compound	symmetry	functional	result
tetragonal Nd2BiO2	I4/mmm	DFT-r2SCAN	volume 22.5 Å³ per atom
ZrSnSe4	P2/m	r2SCAN+rVV10	Sn–Se nearest-neighbor distance 2.69 Å; Zr–Se nearest-neighbor distance 2.69 Å